Ga₂AlB₂As₅ (R3m), R3m ordering, 30% unlike pairs; DFT-HSE06; calculated band-gap energy: 0.96 eV
Pd-Au-Bi compound Pd₂AuBi₂ (Immm); DFT-r2SCAN; ratio of absorption cross-section to particle volume for a small sphere suspended in water at wavelengths of 400 to 700 nm: 13 μm²/μm³; ratio of absorption cross-section to particle volume for a small sphere suspended in water at wavelengths of 700 to 1350 nm: 3.7 μm²/μm³
Na2W4O13 (C2/m), electrons; r2SCAN + SOC; (PF/τ)_max (300 K): 9.5 ×10¹⁰ W/(m K² s); (PF/τ)_max (600 K): 18 ×10¹⁰ W/(m K² s); (PF/τ)_max (900 K): 24 ×10¹⁰ W/(m K² s)
barium manganese bismuth fluoride (BaMnBiF) (P4/nmm); r2SCAN+rVV10 shifted to the HSE06 gap; long-wavelength index of refraction: 2.86; high-frequency relative permittivity: 8.19; real part of the complex refractive index at 589 nm: 3.32; birefringence in the long-wavelength limit: 0.274; birefringence at 589 nm: 0.258; threshold energy for direct absorption of 1 per micrometer: 1.44 eV
gallium telluride (Ga₂Te₃) (Imm2), calculated at 600 K; r2SCAN+rVV10; single-grain lattice thermal conductivity κl (a axis, 100 nm grain): 2.4 W/(m K); lattice thermal conductivity along the b axis within a single 100 nm grain: 1.1 W/(m K); κL ∥ c (within one 100 nm grain): 0.95 W/(m K)
indium selenide (In₂Se) (P-3m1); r2SCAN with the coupling to phonons; γ (r2SCAN, with SOC correction if any): 3.34 mJ/(mol K²)
Hf-Mn-Co compound Hf₂Mn₃Co (R-3m); DFT-r2SCAN; calculated energy gap including spin-orbit interaction: 0.00 eV
Y-Ir-Sn compound Y₃Ir₂Sn₃ (Cmcm), Mössbauer signal from 193Ir nuclei; DFT-r2SCAN; chemical isomer shift of Ir relative to iridium metal: 0.24 mm/s
yttrium rhodium antimonide (YRhSb₂) (P4/nmm); DFT-HSE06; magnitude of the largest Rh magnetic moment within atomic spheres: 0.48 μB
F-type Sm₂Si₂O₇; DFT-r2SCAN; average Bader volume per Sm atom: 15.6 Å^3; average Bader volume per Si atom: 2.8 Å^3; average Bader volume per O atom: 15.9 Å^3
Ba2AlGeP (P21/m); r2SCAN+rVV10; average phonon frequency of the Ba atoms: 80 cm^-1; average phonon frequency of the Al atoms: 258 cm^-1; average phonon frequency of the Ge atoms: 118 cm^-1; average phonon frequency of the P atoms: 230 cm^-1
Ta-Mo compound Ta₂Mo₃ (P4/mmm), (110) face, d_slab = 9.0 Å; EAM (force field); surface energy σ: 2.15 J m⁻²
YbNb(BO3)2 (R-3); DFT-r2SCAN; Yb 5d PDOS at EF (states/eV/Yb atom): 0.024; Yb 4f PDOS at EF (states/eV/Yb atom): 3.08; Nb 4d PDOS at EF (states/eV/Nb atom): 1.62; B 2p PDOS at EF (states/eV/B atom): 0.017; O 2p PDOS at EF (states/eV/O atom): 0.053
KHBrI (Pm); DFT-r2SCAN; lattice parameter along the a axis: 4.872 Å; b: 4.702 Å; lattice parameter c: 6.885 Å; ρ: 2.652 g/cm^3; mean NN distance: 2.179 Å; lattice angle β of the conventional cell: 101.4 degrees
Ge₂TeSe (R3m), calculated at 300 K; r2SCAN+rVV10; cubic anharmonic force as a percentage of the harmonic force at classical thermal displacements: 19; percentage share of four-phonon interactions in the scattering of heat-conducting phonons: 11; percent of lattice heat conduction due to interband phonon tunneling: 2
CoIr/a-HfO₂ interface; r2SCAN with HSE06 band edges (remark: a learned potential made the glass; doubtful); p-type Schottky barrier: 3.27 eV
B1 CaS, Li substituting for Ca (LiCa); r2SCAN with HSE06 band edges (remark: further charges may be stable); E_ZPL (electron capture, initial charge 0): 2.95 eV; Franck-Condon shift dFC for capture of an electron by a center of charge 0: 0.46 eV; avg. phonon energy (e⁻ capture at q = 0): 33 meV; lower limit of the Huang-Rhys parameter for electron capture at q = 0: 13.8; classical NMP barrier (e⁻ capture, initial charge state 0): 3.34 eV; emission maximum assuming radiative electron capture by a center of charge 0: 2.49 eV
Hf6FeGe2 (P-62m); DFT-r2SCAN; minimum Hf–Fe interatomic distance: 2.58 Å; minimum Hf–Ge interatomic distance: 2.83 Å
Ba-Zn-Ga-Al compound Ba₂Zn₄GaAl₃ (P-4m2); DFT-r2SCAN; Ba 5d PDOS at EF (states/eV/Ba atom): 0.68; Zn 3d PDOS at EF (states/eV/Zn atom): 0.014; Ga 4s PDOS at EF (states/eV/Ga atom): 0.059; Ga 4p PDOS at EF (states/eV/Ga atom): 0.47; Al 3p PDOS at EF (states/eV/Al atom): 0.59
Tb-Ni-Ga compound TbNi₃Ga₂ (P6/mmm); DFT-r2SCAN; electron occupation of the 4p subshell per gallium atom: 2.4; band center ε_4p − EF of occupied Ga states: -3.75 eV
Co-Rh-Al compound CoRh₄Al₅ (P4/mmm); DFT-r2SCAN; electric field gradient Vzz at Co: -0.64 ×10²¹ V/m²; Co quadrupolar asymmetry parameter ηQ: 0.00; magnitude of the Co quadrupole coupling constant: 6.53 MHz; frequency of the uppermost Co NQR line: 1.40 MHz
K3Ac2BiO6 (C2/m); DFT-r2SCAN; average Bader volume per K atom: 20.1 Å^3; average Bader volume per Bi atom: 19.7 Å^3; average Bader volume per Ac atom: 22.5 Å^3; average Bader volume per O atom: 17.5 Å^3
strontium indium tantalum oxide (Sr₂InTaO₆) (Fm-3m); DFT-HSE06; high-frequency relative permittivity: 3.88; refractive index (RI): 1.97; birefringence δ: 0.000; normal-incidence reflectivity from ε∞: 0.106; electronic polarizability: 16.0 Å³ per formula unit
strontium gallium bismuth arsenide (SrGa₂BiAs) (P2₁/m); r2SCAN+rVV10; volume per atom: 27.4 Å³ per atom
Au4GeP10 (R3m); DFT-r2SCAN; electric field gradient Vzz at Ge: -4.17 ×10²¹ V/m²; Ge quadrupolar asymmetry parameter ηQ: 0.00; magnitude of the Ge quadrupole coupling constant: 19.8 MHz; frequency of the uppermost Ge NQR line: 3.30 MHz
Sc-Co-Ni compound Sc₅Co₄Ni (P4/mmm); DFT-r2SCAN; m(Ni): 0.17 μB
Cu4SnP10 (R3m), N on P's site, site 9b at 0.16 0.84 0.83, in the growth that favours it most; r2SCAN with HSE06 band edges; formation energy ΔEf with the Fermi level at the center of the bandgap: 1.63 eV
calcium ruthenium chloride (CaRuCl₆) (C2/m); r2SCAN+rVV10; volume per atom: 28.7 Å³ per atom
La-Ru-Zn compound LaRuZn (P-62m); DFT-r2SCAN; imaginary part of the interband dielectric function at 3 eV: 15; imaginary part of the interband dielectric function at 5 eV: 7.0
ZnAuF6 (P21/c); DFT-r2SCAN; mh* along b: 4.1 m_e; hole effective mass at 2 degrees from the crystallographic a direction: 4.5 m_e; hole mass 2° off the ab-plane normal: 19 m_e
W3MoAl (C2/m); DFT-r2SCAN; lightness in the CIE L*a*b* color space: 81; CIELAB a* (+ red, − green): -1; yellowness (b*): 1; chroma C*: 2
Mn-Cu compound MnCu₃ (Pm-3m); DFT-r2SCAN; Raman efficiency dS/dΩ of the most intense line: 0 ×10⁻⁹ per cm per sr; summed Raman efficiency ΣS_i (all peaks): 0 ×10⁻⁹ per cm per sr